Simulation summary

K₂NaVO₈ (I4̄2m, No. 121) was studied in r2SCAN+D3(BJ), where its direction-averaged optical dielectric constant equals 2.911 and its directionally averaged long-wavelength refractive index equals 1.706.
Within r2SCAN+SOC, CoNi15 (P4/mmm) is found to have a total spin magnetisation (μ₀M_spin) of 0.92 T.
U₃WN₈ (Pm3̄m, No. 221) was studied in r²SCAN (remark: doubtful), where its formation energy per atom equals -1.0 eV per atom.
Within r2SCAN+D3(BJ), C₈H₄N₂S₂ (P2₁/c, No. 14) is found to have a harmonic average of the effective mass of holes over crystal directions of 2.678 mₑ.
Within r²SCAN, Zr3Al2O (P4132) is found to have a Zr 4d contribution to N(EF) in states per eV per Zr atom of 0.47, an Al 3p contribution to N(EF) in states per eV per Al atom of 0.12 and an O 2p contribution to N(EF) in states per eV per O atom of 0.034.
amorphous Hf oxynitride with 31% N was studied in r2SCAN+rVV10 (remark: a learned potential made the glass), where its mass per unit volume equals 9.88 g/cm³.
C₁₈H₁₄Cl₂CoN₄ (Pc, No. 7) was studied in r2SCAN+rVV10, where its Co 3d orbital occupancy per atom equals 7.3, its occupied Co 3d band centre relative to the VBM equals -2.10 eV, its C 2p orbital occupancy per atom equals 2.8, its occupied C 2p band centre relative to the VBM equals -5.33 eV, its N 2p orbital occupancy per atom equals 3.2 and its occupied N 2p band centre relative to the VBM equals -6.13 eV.
MgRhAs (P4/nmm) was studied in r²SCAN, where its plasma frequency equals 3.44 eV, its square root of the mean-square Fermi velocity equals 4.01 ×10⁵ m/s, its interconnect figure of merit ρλ equals 18.1 ×10⁻¹⁶ Ω m², its ħω_p,min equals 3.25 eV, its largest principal value of ωp equals 3.78 eV and its ρλ product along the best axis equals 13.7 ×10⁻¹⁶ Ω m².
Ba₂Pd₃Cu (R3̄m, No. 166) was studied in r²SCAN, where its plasma frequency equals 3.41 eV, its square root of the mean-square Fermi velocity equals 4.34 ×10⁵ m/s, its interconnect figure of merit ρλ equals 19.7 ×10⁻¹⁶ Ω m², its ħω_p,min equals 3.25 eV, its largest principal value of ωp equals 3.72 eV and its ρλ product along the best axis equals 17.0 ×10⁻¹⁶ Ω m².
Within r²SCAN, Ca₄Au₃ (R3̄m, No. 166) is found to have a Ca 3d contribution to N(EF) in states per eV per Ca atom of 0.86 and an Au 5d contribution to N(EF) in states per eV per Au atom of 0.040.
Within rev-vdW-DF2, alpha-nitrogen trifluoride is found to have a magnetization M of 0.0 Bohr magnetons per atom.
Within r2SCAN+rVV10 with HSE06 band edges, Fm-3m CeO2(110) on P-4m2 AlGaAs2(100) [zincblende (110)] is found to have a valence band step from AlGaAs₂ to CeO₂ of -2.54 eV and a conduction band step from AlGaAs₂ to CeO₂ of -0.81 eV.
Ru(0001) bonded to orthorhombic perovskite-type CaTiO₃(100) was studied in r2SCAN+rVV10 (remark: this method failed a lab check: a work of adhesion's change between two substrates), where its work of separation equals 1.35 J/m^2, its W_adh (upper limit 2 × metal surface energy) equals 1.35 J/m^2 and its θc equals 126 °.
Ge–Si–Te–Se glass (13 at.% Ge, 18 at.% Si, 22 at.% Te and 47 at.% Se) was studied in r2SCAN+rVV10 (remark: a learned potential made the glass; this method failed its lab check; its conductivities tend to be low), where its Allen–Feldman (AF) thermal conductivity at T = 300 K equals 0.138 W/(m·K) and its thermal diffusivity coefficient at 300 K equals 0.115 mm²/s.
Y₄AsP₂Se (P2/m, No. 10) was studied in MACE-MPA-0 (machine-learned potential), where its lowest zone-center optical phonon frequency (negative if imaginary) equals 93.45 cm⁻¹.
Within GGA-PBEsol, ScMo5 (C2/m) is found to have a θD^el of 429.5 K.